Task: estimate the r2SCAN meta-GGA result for PrMgSn (I4/mmm).
Answer: electric field gradient Vzz at Mg -0.38 ×10²¹ V/m², EFG asymmetry parameter η at the Mg site 0.97, magnitude of the Mg quadrupole coupling constant 1.83 MHz, highest nuclear quadrupole resonance frequency of magnesium 0.485 MHz, electric field gradient Vzz at Sn 6.88 ×10²¹ V/m² and EFG asymmetry parameter η at the Sn site 0.00

Task: estimate the r2SCAN+rVV10 result for Fe2Ga2Te5 (C2).
Answer: enthalpy of formation -0.24 eV per atom

Task: estimate the r2SCAN with HSE06 band edges result for a thallium interstitial in KTlO2 (R-3m) (at the allowed chemical potentials that minimize its formation energy) (remark: further charges may be stable).
Answer: charge-state +3 formation energy (EF at the VB maximum) -0.37 eV and charge-state +2 formation energy (EF at the VB maximum) 1.17 eV

Q: What does r2SCAN meta-GGA give for Ni3AuN (Pmmm)?
A: The Ni-3d N(EF) per eV per Ni atom is 0.67, the Au-5d N(EF) per eV per Au atom is 0.16 and the N-2p N(EF) per eV per N atom is 0.34.

Task: estimate the r2SCAN meta-GGA result for Y2CS (R-3m) (at a temperature of 300 K).
Answer: a-axis lattice thermal conductivity of a single 100 nm grain 9.6 W m-1 K-1, single-grain lattice thermal conductivity κl (b axis, 100 nm grain) 9.6 W m-1 K-1 and lattice contribution to the thermal conductivity along c within one grain of size 100 nm 5.2 W m-1 K-1

Q: What does r2SCAN+SOC give for holes in LaAuTeS (R-3m) (remark: The undoped crystal's own electrons and holes change the coefficient by 10 μV/K or more up to 10¹⁹ per cm³ at 300 K, up to 10²⁰ at 600 K and up to 10²⁰ at 900 K, and the second set's often at heavier doping and lower temperature too. Those values, of which some even have their sign reversed, hang on the gap, and on giving electrons and holes the same relaxation time. r2SCAN can close a real gap)?
A: The maximum power factor divided by relaxation time at 300 K is 4.0 ×10¹⁰ W/(m K² s), the maximum power factor divided by relaxation time at 600 K is 13 ×10¹⁰ W/(m K² s) and the maximum power factor divided by relaxation time at 900 K is 26 ×10¹⁰ W/(m K² s).

Q: What does r2SCAN meta-GGA give for Sc3Hf (Pmm2)?
A: The DOS(EF) (with SOC) is 1.16 per eV per atom and the E_coh (SOC) is 4.47 eV per atom.

Q: What does r2SCAN meta-GGA give for SrIr3Si7 (R-3c)?
A: The N(EF) is 0.25 per eV per atom.

Q: What does r2SCAN+rVV10 give for the (311) surface of AsTe (Fm-3m)?
A: The work function Φ is 4.42 eV.

Task: estimate the r2SCAN meta-GGA result for ScAgGa2 (Pnma).
Answer: electric field gradient Vzz at Sc 0.73 ×10²¹ V/m², EFG asymmetry parameter η at the Sc site 0.01, magnitude of the Sc quadrupole coupling constant 3.88 MHz, highest nuclear quadrupole resonance frequency of scandium 0.831 MHz, electric field gradient Vzz at Ag -0.71 ×10²¹ V/m² and EFG asymmetry parameter η at the Ag site 0.95

Task: estimate the r2SCAN meta-GGA result for Na2MgHfO4 (P2/m).
Answer: magnitude of the Hf quadrupole coupling constant 1781 MHz and highest nuclear quadrupole resonance frequency of hafnium 343 MHz

Q: What does r2SCAN meta-GGA give for Tl3Pu2VS6 (C2/m)?
A: The volume is 25.1 Å³/atom.

Q: What does HSE06 hybrid DFT give for CdGeN2 (I-42d)?
A: The theoretical minimum direct band gap is 2.05 eV, the theoretical SOC-corrected band gap is 2.05 eV, the ρ is 6.81 g/cc and the energy relative to competing phases is 72 meV atom⁻¹.

Q: What does r2SCAN meta-GGA give for CaO2 (Pna2_1) (remark: The zero-point shift is larger than 1.5 eV, far beyond any that we have tested, so it's doubtful)?
A: The temperature coefficient of the band gap at 300 K is -1.75 meV/K, the energy gap shift due to zero-point motion is -1599 meV, the total bandgap shift (zero-point + thermal) at 300 K is -1835 meV, the Eg(300 K) − Eg(0 K) is -236 meV and the directionally averaged high-frequency permittivity is 3.20.

Q: What does r2SCAN meta-GGA give for KLiZnP2O7 (Pmc2_1)?
A: The E_above_hull is 0.0 meV atom⁻¹, the cohesive energy is 4.94 eV per atom and the ρ is 2.95 g/cc.

Task: estimate the r2SCAN meta-GGA result for Mg8ZnIn5 (I-4).
Answer: spectral width of the indefinite-permittivity range 0.00 eV and average imaginary part of the interband relative permittivity (800–2500 nm) 85